Sr2Ni9Ge (Cmmm) by DFT-HSE06 => theoretical energy gap 0.00 eV